First-principles data

formula  space group  case  method  electronic heat capacity coefficient [mJ/(mol K²)]
Co4Ni3Ga  I4/mmm  on the lattice of Pt4Ni3Ga  PBEsol+DMFT  384.48